formula; space group; system; functional; net moment [μB per atom]
Li3MnV2S6; C2/m; -; r2SCAN; 0.67
MgVO₂; C2/m; +1% uniaxial strain along [100]; WC; 0.00
K₅TcO₄F₂; Amm2; -; r2SCAN; 0.00
Ba7Ta8O24; P-3m1; -; r2SCAN; 0.00
Tl4In2Se5; P4132; -; HSE06+D3; 0.00
Co₂Be; I4/mmm; -; r2SCAN; 0.92
Na₂LiTi₃As₃; P6₃/mcm; -; r2SCAN; 0.00
BaNi2F6; P-31m; -; r2SCAN+U; 0.44